DFT results

thallium bismuth sulfide (TlBiS2) (space group #166)
functional: r2SCAN+rVV10
ratio of bulk modulus to shear modulus: 1.96
P-wave velocity VP: 3.33 km s⁻¹
transverse elastic wave velocity vt: 1.83 km s⁻¹
Debye velocity: 2.04 km s⁻¹
T_Debye: 203 K
minimum lattice contribution to the thermal conductivity: 0.44 W/(m K)

LaFeRhSi2 (space group I-4m2)
functional: r²SCAN
elastic modulus c11: 205 GPa
elastic modulus c12: 85.8 GPa
elastic modulus c13: 72.1 GPa
elastic modulus c33: 142 GPa
elastic modulus c44: 88.4 GPa
elastic modulus c66: 68.0 GPa

M-type GdTaO4 (space group C2/c), (010) surface, ending in 2 O over Gd
functional: r²SCAN
half the trace of the surface stress tensor (tensile positive): 1.1 N/m

intermetallic Nb5VMo4 (space group #123)
functional: r²SCAN
shear modulus G: 64.9 GPa
Young's modulus E: 175 GPa
Poisson's coefficient ν: 0.35
density: 9.01 g/cm^3
inverse volume compressibility: 196 GPa
universal anisotropy factor AU: 1.0

sodium lithium plutonium iodide (Na2LiPuI6) (space group #146)
functional: r2SCAN+rVV10
electron effective mass: 24.00 m_0

Li2HgCdI6 (space group R3)
functional: r2SCAN+rVV10
computed band gap: 2.13 eV

Ca2Si5N8 (space group #9), neutral v_N defect, 4a site (0.49, 0.14, 0.93), N-rich conditions
functional: r²SCAN
defect formation enthalpy ΔHf: 4.72 eV

(312)-oriented intermetallic V6NiGa surface (space group #200)
functional: r²SCAN
E_vac − EF: 3.92 eV

Cu3BaSbO5 (space group #15)
functional: r²SCAN
net magnetization: 0.00 Bohr magnetons per atom

magnesium tin oxide (MgSnO3) (space group #62)
functional: r²SCAN
cell volume per atom: 11.0 A^3/atom

lithium scandium indium sulfide (Li4Sc3InS8) (space group #166)
functional: r²SCAN
me* (∥ ab): 0.31 m_0
electron effective mass along c: 3.4 m_0

yttrium niobium nitride (YNbN2) (space group #194), valence-band holes
functional: r2SCAN+SOC
remark: The undoped crystal's own electrons and holes change the coefficient by 10 μV/K or more up to 10¹⁸ per cm³ at 300 K, up to 10¹⁹ at 600 K and up to 10²⁰ at 900 K, and the second set's often at heavier doping and lower temperature too. Those values hang on the gap, and on giving electrons and holes the same relaxation time. r2SCAN usually makes a gap too narrow. HSE06 gives these bands a gap of 0.35 eV
900 K Seebeck coefficient when doped to 1e+19 carriers per cubic centimeter: 30 μV/K
900 K Seebeck coefficient when doped to 1e+20 carriers per cubic centimeter: 97 μV/K